monoclinic LiYO$_{2}$; r2SCAN; electron effective mass: 0.50 m_e